| formula | space group | expt. | theory | result |
|---|---|---|---|---|
| C₃₀H₃₄ | P1̄, triclinic | - | r²SCAN+rVV10 | DOS effective mass m_d* of the conduction band 3.7 m₀; conduction band effective density of states N_c at room temperature 1.8e+20 cm⁻³; ΔE to next CB 1.54 eV; m_h* 2.6 m₀; hole DOS effective mass 5.7 m₀; N_V (300 K) 3.4e+20 cm⁻³ |
| alpha-Na₂NpO₄ | - | - | r2SCAN | DOS effective mass m_d* of the conduction band 15 m₀; conduction band effective density of states N_c at room temperature 1.5e+21 cm⁻³; separation between the lowest conduction band and the next one of the same spin 0.00 eV; m_h* 31 m₀; hole DOS effective mass 13 m₀; N_V (300 K) 1.2e+21 cm⁻³ |
| MnO₈P₂Zn₂ | P2₁/c, monoclinic | - | r²SCAN+U | DOS effective mass m_d* of the conduction band 0.47 m₀; conduction band effective density of states N_c at room temperature 8.1e+18 cm⁻³; separation between the lowest conduction band and the next one of the same spin 1.83 eV; m_h* 29 m₀; hole DOS effective mass 17 m₀; N_V (300 K) 1.7e+21 cm⁻³ |
| CsPr(SO4)2 | Pnna | - | r2SCAN | DOS effective mass m_d* of the conduction band 6.8 m₀; conduction band effective density of states N_c at room temperature 4.5e+20 cm⁻³; ΔE to next CB 0.00 eV; m_h* 5.1 m₀; hole DOS effective mass 7.1 m₀; N_V (300 K) 4.8e+20 cm⁻³ |
| BaNiSe₃U | Cmcm, orthorhombic | - | r²SCAN+rVV10 | DOS effective mass m_d* of the conduction band 3.9 m₀; conduction band effective density of states N_c at room temperature 2e+20 cm⁻³; separation between the lowest conduction band and the next one of the same spin 0.00 eV; energy of the opposite-spin conduction band minimum above the CBM 0.32 eV; m_h* 1.8 m₀; hole DOS effective mass 1.7 m₀ |
| Cl₆CsIrNa | P312, trigonal | - | r²SCAN+rVV10 | DOS effective mass m_d* of the conduction band 11 m₀; conduction band effective density of states N_c at room temperature 9.4e+20 cm⁻³; separation between the lowest conduction band and the next one of the same spin 2.24 eV; m_h* 9.9 m₀; hole DOS effective mass 9.9 m₀; N_V (300 K) 7.9e+20 cm⁻³ |
| AsF₉MoO | P2₁/c, monoclinic | - | r²SCAN+rVV10 | DOS effective mass m_d* of the conduction band 20 m₀; conduction band effective density of states N_c at room temperature 2.2e+21 cm⁻³; ΔE to next CB 0.00 eV; hole DOS effective mass 34 m₀; N_V (300 K) 5.1e+21 cm⁻³; energy spacing of the two uppermost valence bands 0.00 eV |
| Cl₈O₂Se₂Sn | C2/c, monoclinic | - | r²SCAN+rVV10 | DOS effective mass m_d* of the conduction band 1.2 m₀; conduction band effective density of states N_c at room temperature 3.2e+19 cm⁻³; ΔE to next CB 0.13 eV; m_h* 4.7 m₀; hole DOS effective mass 6.1 m₀; N_V (300 K) 3.7e+20 cm⁻³ |
| ordered NaIn₀.₅Ga₀.₅Br₂ | P2/m, monoclinic | - | r²SCAN+rVV10 | DOS effective mass m_d* of the conduction band 0.65 m₀; conduction band effective density of states N_c at room temperature 1.3e+19 cm⁻³; ΔE to next CB 0.08 eV; m_h* 1.1 m₀; hole DOS effective mass 2.2 m₀; N_V (300 K) 8e+19 cm⁻³ |
| CoCuO₆Te | Pc, monoclinic | - | r²SCAN+U | DOS effective mass m_d* of the conduction band 8.8 m₀; conduction band effective density of states N_c at room temperature 6.6e+20 cm⁻³; separation between the lowest conduction band and the next one of the same spin 0.03 eV; m_h* 2.5 m₀; hole DOS effective mass 2.4 m₀; N_V (300 K) 9.1e+19 cm⁻³ |
| LiBrF4 | C2/c | - | r2SCAN | DOS effective mass m_d* of the conduction band 2.1 m₀; conduction band effective density of states N_c at room temperature 7.6e+19 cm⁻³; ΔE to next CB 0.18 eV; m_h* 12 m₀; hole DOS effective mass 9.5 m₀; N_V (300 K) 7.3e+20 cm⁻³ |
| Cs2WO4 | Pnma | - | r2SCAN | DOS effective mass m_d* of the conduction band 0.55 m₀; conduction band effective density of states N_c at room temperature 1e+19 cm⁻³; ΔE to next CB 0.19 eV; m_h* 15 m₀; hole DOS effective mass 15 m₀; N_V (300 K) 1.5e+21 cm⁻³ |
| 39H-CSi | - | CSi (6H, P63mc): hole mass = 1 m_e (single overall value) | r2SCAN | DOS effective mass m_d* of the conduction band 0.76 m₀; conduction band effective density of states N_c at room temperature 1.7e+19 cm⁻³; ΔE to next CB 0.04 eV; m_h* 1.9 m₀; hole DOS effective mass 1.3 m₀; N_V (300 K) 3.9e+19 cm⁻³ |
| Ga₃Rb | I4̄m2, tetragonal | - | r2SCAN | DOS effective mass m_d* of the conduction band 1.5 m₀; conduction band effective density of states N_c at room temperature 4.6e+19 cm⁻³; ΔE to next CB 0.34 eV; m_h* 0.24 m₀; hole DOS effective mass 2.0 m₀; N_V (300 K) 7.2e+19 cm⁻³ |
| C8H10N4Se2 | C2/c | - | r²SCAN+rVV10 | DOS effective mass m_d* of the conduction band 5.4 m₀; conduction band effective density of states N_c at room temperature 3.1e+20 cm⁻³; ΔE to next CB 0.00 eV; m_h* 1.4 m₀; hole DOS effective mass 1.6 m₀; N_V (300 K) 4.9e+19 cm⁻³ |
| Zn3Cr4(PO4)6 | P-1 | - | r²SCAN+U | DOS effective mass m_d* of the conduction band 6.5 m₀; conduction band effective density of states N_c at room temperature 4.2e+20 cm⁻³; separation between the lowest conduction band and the next one of the same spin 0.00 eV; m_h* 7.0 m₀; hole DOS effective mass 7.8 m₀; N_V (300 K) 5.5e+20 cm⁻³ |